First-principles data

Q: What does DFT-r2SCAN give for RbAg2RhF6 (R-3) (+1.6% biaxial strain in (11-20), no Poisson relaxation) (remark: without LO-TO splitting)?
A: The highest Γ-point phonon frequency is 505 cm⁻¹.

Task: estimate the HSE03 result for Ti3Cu2 (I4/mmm).
Answer: V/N 14.9 Å^3/atom

Experimentally, unstrained BAs (cubic, F-43m) has a band gap of 1.81 eV.
Task: estimate the GFN1-xTB (tight binding) result for cubic BAs (F-43m) (+3% uniaxial strain along [001], other dimensions held).
Answer: calculated energy gap 1.15 eV

Task: estimate the r²SCAN with HSE06 band edges result for a N vacancy in ordered Sc0.125Al0.875N (Cm) (2a site at (0.76, 0, 0.65)) (remark: further charges may be stable).
Answer: trap level Et − Ev (3+/2+) 0.84 eV, trap depth Ec − Et (3+/2+) 4.51 eV, trap level Et − Ev (2+/+) 1.49 eV, trap depth Ec − Et (2+/+) 3.86 eV, trap level Et − Ev (+/0) 3.65 eV and donor ionization energy (+/0) 1.70 eV

Q: What does DFT-r2SCAN give for Na2Au (I4/mcm)?
A: The ωp is 5.77 eV, the r.m.s. Fermi speed is 10.5 ×10⁵ m/s, the ρ0λ product is 16.2 ×10⁻¹⁶ Ω m², the minimum plasma frequency is 4.37 eV, the ωp,max is 7.86 eV and the best-axis ρλ is 9.64 ×10⁻¹⁶ Ω m².

Q: What does r²SCAN + spin-orbit coupling give for ordered Zr0.5Ti2.5Mn2 (P4/mmm)?
A: The net spin magnetization is 0.19 T.

Q: What does DFT-r2SCAN give for MoPt12Cu3 (P4/mmm)?
A: The resistivity × MFP, worst axis is 19.6 ×10⁻¹⁶ Ω m² and the current spin polarisation P is 6 %.

Task: estimate the r²SCAN+rVV10 result for Cs2AgHCl6 (P42/mnm).
Answer: mean Bader atomic volume of cesium 37.8 Å3, mean Bader atomic volume of silver 17.6 Å3, mean Bader atomic volume of hydrogen 2.5 Å3 and mean Bader atomic volume of chlorine 30.2 Å3

Q: What does r²SCAN+rVV10 shifted to the HSE06 gap give for SrAg2NpBr8 (P-1)?
A: The calculated absorption edge offset above Eg is 0.03 eV, the threshold energy for direct absorption of 10 per micrometer is 4.63 eV, the absorption coefficient at 589 nm from direct transitions is 2.0 per μm and the ideal PCE at 0.5 μm absorber thickness (direct transitions only) is 19.1 %.

Task: estimate the the study of a defect (r²SCAN, against HSE06's band edges, with one trapped carrier's self-interaction removed) result for Li at an interstitial site in γ-Mg2GeO4.
Answer: defect formation enthalpy at mid-gap EF under the growth conditions most favourable to the defect 1.70 eV and interstitial E_f at EF = Eg/2 (elemental chemical potential) -0.20 eV

Task: estimate the DFT-r2SCAN result for Ca2Pt5Ge3 (Ibam).
Answer: Ca-site Vzz 2.61 ×10²¹ V/m², electric field gradient asymmetry η at the calcium nucleus 0.01, magnitude of CQ(Ca) 2.57 MHz and highest nuclear quadrupole resonance frequency of calcium 0.552 MHz

Task: estimate the DFT-r2SCAN result for Li2ZrSe3 (C2/m).
Answer: shortest Zr–Se distance 2.69 Å and shortest Li–Se distance 2.70 Å

Q: What does r²SCAN + spin-orbit coupling give for electrons as charge carriers in GeSe (R-3m) (remark: The undoped crystal's own electrons and holes change the coefficient by 10 μV/K or more up to 10¹⁹ per cm³ at 300 K, up to 10²⁰ at 600 K and up to 10²⁰ at 900 K, and the second set's often at heavier doping and lower temperature too. Those values hang on the gap, and on giving electrons and holes the same relaxation time. r2SCAN usually makes a gap too narrow. HSE06 gives these bands a gap of 0.23 eV)?
A: The maximum PF/τ at 300 K is 15 ×10¹⁰ W/(m K² s), the maximum PF/τ at 600 K is 39 ×10¹⁰ W/(m K² s) and the maximum PF/τ at 900 K is 83 ×10¹⁰ W/(m K² s).

Task: estimate the r²SCAN+DMFT at 600 K with U = 4.9 eV and a fixed double counting result for Ti5VFe4 (P4/mmm) (u: 4.9, double counting: fixed, bands: r2scan, kelvin: 600) (remark: with mostly assumed scattering).
Answer: κel (DMFT, PM phase, T = 600 K) 25.1 W/mK

Q: What does DFT-r2SCAN give for IrGe in contact with InAs(001)?
A: The interface energy per unit area is 0.872 J m⁻².

Q: What does HSE06 with spin-orbit coupling where it matters, over all directions give for In2TeSe2 (I41md) (carriers: electrons)?
A: The electron effective mass is 0.21 m0.

Task: estimate the HSE06 with spin-orbit coupling result for Bi3SbS6 (P21/m).
Answer: difference between the direct and fundamental band gaps (HSE06+SOC) 0.03 eV and HSE06 band gap reduction due to spin-orbit coupling 0.42 eV

Task: estimate the r²SCAN+rVV10 result for LiCuCl4 (P21/c).
Answer: mean Bader atomic volume of lithium 3.6 Å3, mean Bader atomic volume of copper 10.3 Å3 and mean Bader atomic volume of chlorine 27.0 Å3

Task: estimate the DFT-r2SCAN result for Tm2H4S (R-3m).
Answer: S-site Vzz 1.48 ×10²¹ V/m², electric field gradient asymmetry η at the sulfur nucleus 0.00, magnitude of CQ(S) 2.49 MHz and highest nuclear quadrupole resonance frequency of sulfur 1.24 MHz

Task: estimate the DFT-r2SCAN result for Tl2Se3O7 (P-1).
Answer: V/N 18.9 Å^3/atom

Q: What does r²SCAN with HSE06 band edges give for Cr incorporated on the Sc sublattice in zircon-type ScVO4 (in the growth environment that most promotes this defect)?
A: The E_f(q = +3, EF = E_VBM) is -1.32 eV, the E_f(q = +2, EF = E_VBM) is -1.02 eV, the E_f(q = 0, EF = E_VBM) is 1.19 eV and the E_f(q = -1, EF = E_VBM) is 4.94 eV.

Task: estimate the DFT-r2SCAN result for Sc3MnGa3 (C2/m).
Answer: calculated energy gap 0.00 eV

Task: estimate the r²SCAN+rVV10 result for Nb2Se5 (Pm).
Answer: volumetric mass density 6.15 g/cm³, energy above the convex hull of competing phases 13 meV/atom, cohesion energy 4.74 eV atom⁻¹ and N(EF) 0.23 per eV per atom

Q: What does DFT-r2SCAN give for Ca2MgMnSe4 (P2/m)?
A: The electron m* (∥ b) is 0.42 m0, the electron effective mass at 14° from [101] is 1.0 m0 and the electron effective mass at 14° from [10−1] is 2.6 m0.

Task: estimate the DFT-HSE06 result for Cs2MgI2Cl2 (I4/mmm).
Answer: electron effective mass 0.40 m0

Q: What does DFT-PBEsol give for KAuTe (P63/mmc)?
A: The lowest zone-center optical phonon frequency (negative if imaginary) is 29.17 cm⁻¹.

Q: What does HSE06 + spin-orbit coupling give for electrons as charge carriers in CaYCuSe3 (Cmcm)?
A: The Seebeck coefficient α for a doping density of 1e+18/cm³ at 900 K is -597 μV K⁻¹, the Seebeck coefficient α for a doping density of 1e+19/cm³ at 900 K is -399 μV K⁻¹, the Seebeck coefficient α for a doping density of 1e+20/cm³ at 900 K is -209 μV K⁻¹ and the Seebeck coefficient α for a doping density of 1e+21/cm³ at 900 K is -68 μV K⁻¹.

Task: estimate the r²SCAN+rVV10 result for P63/mmc Re(0001) on Pnma Sr3SiO(100) (remark: this method failed a lab check: work of separation).
Answer: separation work 1.69 J m⁻²

Task: estimate the DFT-r2SCAN result for ordered SnS0.2Se0.4Te0.4 (R3m) (keeping the Ge5SSe2Te2 lattice).
Answer: lowest zone-center optical phonon frequency (negative if imaginary) 47.35 cm⁻¹

Task: estimate the PBE0 result for the N–vacancy complex (N_{O}–V_{Zn}) in InGaZnO4 (P2/m) (atomically ordered alloy) (remark: N_O–v_Zn(-3) can rearrange into a lower defect; N_O–v_Zn can rearrange into a lower defect; at or just beyond a band edge in HSE06).
Answer: trap level Et − Ev (2-/3-) 3.64 eV and trap depth Ec − Et (2-/3-) 0.04 eV

Q: What does DFT-r2SCAN give for BaBiO(BO3) (Pnma) (T = 300 K)?
A: The median speed of heat-carrying phonons along the highest-κ direction is 1.6 km s⁻¹ and the median τ of heat-carrying phonons along the κ_max direction is 8.2 ps.

Q: What does BEEF-vdW give for ordered SbGaS0.5Se2.5 (P-3m1) (remark: without LO-TO splitting)?
A: The highest Γ-point phonon frequency is 239 cm⁻¹.